Simulation summary

Formula, Symmetry, Functional, Remark, Result
CoNiAl, F-43m, LAK, doubtful, unit cell volume (12 atoms) 172.2 Å³
Hg3Zn3S5Se, P3m1, DFT-PBEsol, -, unit cell volume (12 atoms) 273.3 Å³; volume per atom 22.77 Å³
Pb(HF)2(AsF6)2, P-1, r2SCAN+rVV10, -, unit cell volume (Z = 1) 257.6 Å³
NaBaLaBr6, P3, DFT-PBEsol, -, unit cell volume (9 atoms) 266.8 Å³
MgFe3O5, Cmcm, DFT-PBEsol, not the ground state; doubtful, unit cell volume 333.3 Å³; number of atoms in the cell 36
Zn3Be13O16, I-43m, DFT (r2SCAN), -, unit cell volume 494.7 Å³; number of atoms in the cell 64
BaCu2In, Pmma, HSE12s, -, unit cell volume (Z = 2) 198.6 Å³
ZrSiSe4, I41/a, hybrid DFT (HSE06), -, unit cell volume (Z = 4) 525.5 Å³